{"compound": "Nb2WSe6", "space_group": "C2/m", "method": "HSE06+D3(BJ)", "cell volume V (18 atoms) [Å³]": 363.0}
{"compound": "GaAl3O6", "space_group": "Cm", "method": "r2SCAN", "unit-cell volume [Å³]": 192.2, "number of formula units Z": 2}